- orthorhombic MgV2O5 (space group Cmcm): hybrid DFT (HSE06) (remark: other calculations of this phase find no net moment) net moment 2.0 μB per formula unit
- tetragonal Cr3P2 (chromium(II) phosphide) (space group P4/mbm): TM (remark: another spin order may be lower) magnetic moment 2.93 μB per formula unit
- theta-CuGa2 (space group P4/mmm): DFT (r2SCAN) net magnetic moment per formula unit 0.00 μB
- trigonal Pt2SnO6 (space group P-31m): r²SCAN+rVV10 net moment 0.00 μB/formula unit
- rhombohedral Fe2Ni3Pt3 (space group R-3m): DFT (r2SCAN) total spin moment 10.15 μB/formula unit
- hexagonal UCuGa (space group P-62m): DFT (r2SCAN) (remark: another spin order may be lower) magnetic moment per formula unit 2.85 μB
- tetragonal Ni2RuZnGa2 (space group P4/mmm): DFT (r2SCAN) total magnetic moment 0.00 μB/formula unit
- orthorhombic MnFeCrO4 (space group Imma): r²SCAN+U total magnetic moment 3.00 μB/formula unit
- rhombohedral Er2Cu11Ga6 (space group R-3m): DFT (r2SCAN) (remark: 4f moments left out) net moment 0.00 μB/formula unit
- Fe3Co2Ni7 (space group P-4m2): RPBE (remark: another spin order may be lower) total magnetic moment 16.16 μB/formula unit
- orthorhombic FeRhPt4 (space group Amm2): optB86b-vdW+SOC (remark: another spin order may be lower) net magnetic moment per formula unit 4.52 μB
- monoclinic CsGe2SiAsP2 (space group C2/m): r²SCAN+rVV10 net moment 0.00 μB/formula unit
- KCoMnF7 (space group Imma): r²SCAN+U total magnetic moment 6.0 μB/formula unit
- K2CrMnAs2 (space group Pccm): DFT (r2SCAN) total magnetic moment 0.00 μB per formula unit
- tetragonal NbMnAl2 (space group P4/mmm): DFT (r2SCAN) magnetic moment per formula unit 3.1 μB
- cubic MoFe2Al (space group Fm-3m): DFT-PBEsol (remark: not the ground state) magnetic moment per formula unit 0.79 μB
- Mn3Pb (space group P4mm): mBEEF magnetic moment 0.00 μB per formula unit
- tetragonal Na2LiSbS4 (space group I-42m): DFT (r2SCAN) net magnetic moment 0.00 μB per formula unit
- D022 VNi3 (space group I4/mmm): r²SCAN-L magnetic moment 0.00 μB per formula unit
- hexagonal Sc2Co12Si7 (space group P-6): DFT (r2SCAN) (remark: the magnetic order is undecided) total magnetic moment 0.00 μB per formula unit
- cubic SnGe12Si4 (space group Fd-3m): hybrid DFT (HSE06) magnetic moment 0.00 μB/formula unit
- monoclinic CuRuO3 (space group P2_1/c): DFT (r2SCAN) net moment 0.00 μB per formula unit
- triclinic Fe3Pd2Ni2 (space group P-1): hybrid DFT (HSE06) (remark: doubtful: the cells may be in different spin or electronic states, so their differences needn't come from the stated change; another spin order may be lower) net magnetic moment 11.55 μB per formula unit
- monoclinic TlAsTe2 (space group P2_1): DFT (r2SCAN) net moment 0.00 μB per formula unit
- hexagonal ThNiAl (space group P-62m): DFT-PBEsol net magnetic moment 0.00 μB/formula unit
- orthorhombic Ru2WO6 (space group Pbcn): DFT (r2SCAN) (remark: the magnetic order is undecided) magnetic moment 2.00 μB/formula unit
- cubic NbIBr (space group F-43m): DFT (r2SCAN) total spin moment 0.00 μB per formula unit
- orthorhombic Pd4Ni (space group Fmmm): hybrid DFT (HSE06) (remark: another spin order may be lower) total magnetic moment 2.39 μB/formula unit
- orthorhombic WMoCo3Al3 (space group Pmm2): hybrid DFT (HSE06) (remark: another spin order may be lower) net moment 6.17 μB/formula unit
- trigonal Sc2MnOs2Sn (space group P-3m1): r²SCAN+rVV10 (remark: another spin order may be lower) net magnetic moment per formula unit 3.05 μB
- tetragonal ZnTe (zinc telluride) (space group P4_2/mnm): r²SCAN+rVV10 net magnetic moment 0.00 μB/formula unit
- Ti8NbGa2SbH3 (space group P4/mmm): DFT (r2SCAN) (remark: the magnetic order is undecided) total magnetic moment 1.89 μB per formula unit